Calculated properties

crystal, symmetry, system, theory, result
Cl1 Na1 O4, I-42m, -, r²SCAN, K0 27 GPa
C2 Ca1, I4/mmm, "+2.4% biaxial strain in the (100) plane, other dimensions held", optB88-vdW, energy difference ΔE with respect to the unstrained lattice 9.917 meV/atom; half-trace of the in-plane stress tensor (compression negative) 4.033 GPa
half-Heusler LiCdAs, F-43m, -, PBEsol, min. optical phonon freq. at Γ (imag. as negative) 156.4 cm⁻¹
Ba2 F6 Mg1, Fm-3m, -, G₀W₀@r²SCAN, minimum over k of Ec(k) − Ev(k) in r2SCAN-based G0W0 10.93 eV; energy of the minimum direct gap above Eg in r²SCAN-based G₀W₀ 0.00 eV
L12 YAl₃, -, -, PBEsol, K0 81 GPa
Cl1 O4 Ta1 Th1, P-1, -, r²SCAN, density 6.64 g/cm³; decomposition energy (negative if stable) 64 meV/atom; E_coh 7.07 eV per atom
diamond (C) with 10^18.5 cm⁻³ of boron incorporated during growth at 1700 °C, -, -, VASP (PBEsol with hybrid band edges), log₁₀ of the valence-band hole concentration in cm⁻³ 16.11; log10 of the solubility limit in cm⁻³ 19.76; solute supersaturation Δμ -0.869 eV
Sr2LaF7, I4, -, r²SCAN, density 4.95 g/cm³; decomposition energy (negative if stable) 15 meV/atom; E_coh 5.70 eV per atom